## NiP2O7 in R-3
r²SCAN+U results
heat of formation: -1.8 eV per atom

## Gd8Sn3O8 in C2/m
r²SCAN results
heat of formation: -2.8 eV per atom

## NaNb3O8 in Ibam
r²SCAN results
heat of formation: -2.8 eV per atom

## CsCeCoS3 in Cmcm
r²SCAN+rVV10 results
heat of formation: -1.6 eV per atom

## CoPt3 in Cmmm
r²SCAN results
heat of formation: -0.1 eV per atom

## Cd4PbTe5 in R3m
r²SCAN results
heat of formation: -0.5 eV per atom

## NaCu2NpCl8 in P-1
r²SCAN+rVV10 results
heat of formation: -1.6 eV per atom

## cubic spinel AgIn5S8 in F-43m
r²SCAN results
heat of formation: -0.7 eV per atom

## SrFeSi2O6 in I4/m
r²SCAN+U results
heat of formation: -2.9 eV per atom

## Ag2TlPBr6 in R-3
AM05 results
heat of formation: -0.4 eV per atom

## Ti4CuGaN2 in P-6m2
LDA results
heat of formation: -1.3 eV per atom

## α-KHF2 in I4/mcm
LDA results
heat of formation: -2.5 eV per atom
observed: formation enthalpy = -221.72 kcal/mol (α, 298 K)

## Ti2GeC MAX phase in P63/mmc
r²SCAN+D3 results
heat of formation: -0.9 eV per atom

## Tl3Bi2Cl9 in P321
r²SCAN+rVV10 results
heat of formation: -1.2 eV per atom

## MnRh2O4 in P2/m
r²SCAN+U results
heat of formation: -1.2 eV per atom

## LaCuTeS in P2_1/c
r²SCAN+rVV10 results
heat of formation: -1.5 eV per atom